[DFT-LDA] Au2PdIn (space group P4/mmm): unit cell volume = 66.85 Å³, number of atoms in the cell = 4
[DFT (r2SCAN)] KSr2Ta3O10 (space group P4/mmm): unit cell volume (Z = 1) = 233.9 Å³, volume per atom = 14.62 Å³
[DFT (r2SCAN)] CrGa4 (space group Im-3m): volume of the unit cell (10 atoms) = 175.7 Å³
[SevenNet-0 (machine-learned potential)] Li2CdGeS3Se (space group Cm): unit cell volume (Z = 2) = 361.5 Å³